Formula & Symmetry & System & Theory & Remark & Result \\
\hline
LaBi$_{3}$Te$_{6}$ & P2$_{1}$/m, #11 & V$_{\mathrm{La}}$ defect & HSE06 & - & transition level above valence band (+1/-1) 0.13 eV; transition level below conduction band (+1/-1) 1.00 eV; transition level above valence band (-1/-3) 0.38 eV; transition level below conduction band (-1/-3) 0.75 eV \\
amorphous La2O3 & - & Tl on La's site, mean over sites & r2SCAN & the same calculation in HSE06 failed its lab check; a learned potential made the glass & transition level above valence band (+1/0) 0.08 eV; transition level above valence band (0/-1) 1.79 eV; transition level above valence band (-1/-2) 0.94 eV; transition level above valence band (0/-2) 1.37 eV \\
ferroelectric orthorhombic zirconium(IV) oxide & - & Li$_{\mathrm{Zr}}$ defect & r2SCAN with HSE06 band edges & further charges may be stable & transition level above valence band (+1/0) 0.95 eV; transition level below conduction band (+1/0) 4.54 eV; transition level above valence band (0/-1) 1.12 eV; transition level below conduction band (0/-1) 4.37 eV; transition level above valence band (-1/-3) 1.61 eV; transition level below conduction band (-1/-3) 3.89 eV \\
double perovskite lanthanum zinc titanate & - & vanadium atom occupying a zinc lattice site & HSE06 & - & transition level above valence band (+3/+2) 1.37 eV; transition level below conduction band (+3/+2) 3.32 eV; transition level above valence band (+2/+1) 2.25 eV; transition level below conduction band (+2/+1) 2.44 eV; transition level above valence band (+1/0) 3.35 eV; transition level below conduction band (+1/0) 1.33 eV \\